Calculated properties

r²SCAN predicts that RbNa2As (space group Fm-3m, cubic) has a cell volume of 420.6 Å³ and a number of formula units Z of 4.